Q: What does hybrid DFT (HSE06) give for Ba3Sr3P3ICl2 [Cm, No. 8] (remark: without LO-TO splitting)?
A: The ω_max(Γ) is 248 cm^-1.